Simulation summary

- K2UF6 [P-62m]: r²SCAN+U C_V,m at 50 K 45.0 J/(mol K), C_V,m at 100 K 111.6 J/(mol K), C_V,m at 200 K 178.2 J/(mol K), C_V,m at 298 K 200.7 J/(mol K), C_V,m at 600 K 217.8 J/(mol K), C_V,m at 1000 K 222.3 J/(mol K)
- BaCd [Pm3̄m, no. 221]: r²SCAN, harmonic upper-to-lower edge frequency ratio of the lowest phonon band gap (r2SCAN, 1 if no gap) 1, zero-point energy (ZPE) calculated with r2SCAN 11.3 meV atom⁻¹, harmonic vibrational entropy at 298 K from r2SCAN 114.2 J/(mol K)